Simulation summary

compound	symmetry	system	theory	result
monoclinic As2 Bi1 Cd2 Sb1 Sn2	C2	+2.4% uniaxial strain along [100], other dimensions held	r2SCAN	E<sub>strain</sub> 3.968 meV/atom; applied uniaxial stress (σ > 0 for tension) 1.626 GPa
orthorhombic ordered Mg<sub>0.75</sub>Zn<sub>0.25</sub>Se	Amm2	-2% biaxial strain in the (010) plane	r2SCAN	E<sub>strain</sub> 5.352 meV/atom; average in-plane stress (tensile positive) -1.636 GPa
Ag2ZnSiO4	Pc	+1.5% biaxial strain in the (010) plane, other dimensions held	PBEsol	E<sub>strain</sub> 4.489 meV/atom; average in-plane stress (tensile positive) 3.993 GPa
monoclinic Al1 As6 Ga1 In4	Cm	-1.6% biaxial strain in the (001) plane	PBEsol	E<sub>strain</sub> 5.035 meV/atom; average in-plane stress (tensile positive) -1.938 GPa
BC8 Si	-	+5.4% shear strain between [001] and [110]	HSE12s	E<sub>strain</sub> 12.62 meV/atom; shear stress τ 4.147 GPa
trigonal C4 Si1 Ta1 Ti2	P3m1	-1.6% uniaxial strain along [0001]	MACE-MPA-0 (machine-learned potential)	E<sub>strain</sub> 1.917 meV/atom; applied uniaxial stress (σ > 0 for tension) -2.907 GPa
orthorhombic Cd1 Cu2 Ge1 S2 Te2	Fmm2	+1.5% uniaxial strain along [001]	SOGGA	E<sub>strain</sub> 0.601 meV/atom; applied uniaxial stress (σ > 0 for tension) 0.592 GPa
tetragonal Au1 Pd3 Y2	P4mm	+1.5% uniaxial strain along [100], other dimensions held	HSE06	E<sub>strain</sub> 1.753 meV/atom; applied uniaxial stress (σ > 0 for tension) 1.861 GPa
monoclinic Ca1 Mg3 Se4	Cm	-3.6% uniaxial strain along [010], other dimensions held	r2SCAN+D3(BJ)	E<sub>strain</sub> 7.644 meV/atom; applied uniaxial stress (σ > 0 for tension) -2.493 GPa
trigonal ordered Sn<sub>0.5</sub>Ge<sub>0.5</sub>	P3m1	+1.5% biaxial strain in the (11-20) plane, other dimensions held	HISS	E<sub>strain</sub> 6.412 meV/atom; average in-plane stress (tensile positive) 2.372 GPa
tetragonal Fe6 Ga1 Ge1	P4/mmm	+3% biaxial strain in the (001) plane	SevenNet-0 (machine-learned potential)	E<sub>strain</sub> 9.100 meV/atom; average in-plane stress (tensile positive) 3.870 GPa
tetragonal Al1 Ga2 In1 P4	P-4m2	-0.5% biaxial strain in the (001) plane	TM	E<sub>strain</sub> 0.448 meV/atom; average in-plane stress (tensile positive) -0.629 GPa
In3Ga2AsSb4	R3m	-0.75% uniaxial strain along [0001]	PET-OMAD-S (machine-learned potential)	E<sub>strain</sub> 0.382 meV/atom; applied uniaxial stress (σ > 0 for tension) -0.543 GPa
orthorhombic ordered Sn<sub>0.5</sub>Ge<sub>0.5</sub>O<sub>2</sub>	Cmmm	+2.4% biaxial strain in the (100) plane	CHGNet 0.3.0+D3(BJ) (machine-learned potential)	E<sub>strain</sub> 14.12 meV/atom; average in-plane stress (tensile positive) 8.482 GPa
monoclinic Pb2 S3 Tl2	C2/m	-1% biaxial strain in the (001) plane	vdW-DF-cx	E<sub>strain</sub> 1.191 meV/atom; average in-plane stress (tensile positive) -0.686 GPa
orthorhombic F5 I1	Cmc2<sub>1</sub>	+1% biaxial strain in the (001) plane	r2SCAN+D3(BJ)	E<sub>strain</sub> -0.329 meV/atom; average in-plane stress (tensile positive) 0.283 GPa